According to HSE06 hybrid DFT, orthorhombic V2Te2O9 (#43) has a volume of the unit cell (104 atoms) of 1426 Å³ and a volume per atom of 13.71 Å³.
According to GGA-PBE, tetragonal Fe4TmAs2 (#136) has a volume of the unit cell of 198.1 Å³, a number of formula units Z of 2 and a volume per atom of 14.15 Å³.